Calculated properties

rhombohedral Ge7S2SeTe4 (R3m) / DFT (LDA) / cell volume (hexagonal axes): 972.2 Å³ / number of atoms in the cell: 42
rhombohedral Bi3InS6 (R3m) / HSE06+D3 / unit-cell volume (hexagonal axes, Z = 3): 714.6 Å³
tetragonal Be5NiTe6 (P42/mmc) / DFT-r2SCAN / volume of the unit cell: 546.0 Å³ / number of formula units Z: 2 / volume per atom: 22.75 Å³
TiNbCu4Al2 (Pmm2) / DFT-PBEsol / unit cell volume: 109.8 Å³ / number of formula units Z: 1
orthorhombic BaNiSb2 (Fmm2) / r²SCAN+rVV10 / unit cell volume: 900.2 Å³ / number of formula units Z: 8 / volume per atom: 28.13 Å³
ZnSn2SiO5 (P-1) / r²SCAN+rVV10 / conventional cell volume (Z = 2): 291.6 Å³
trigonal Cu2In3 (P-3m1) / DFT-r2SCAN / unit cell volume (5 atoms): 96.30 Å³
tetragonal Ca2LaN (P4/nmm) / DFT-r2SCAN / volume of the conventional unit cell: 233.8 Å³ / number of formula units Z: 2 / volume per atom: 29.23 Å³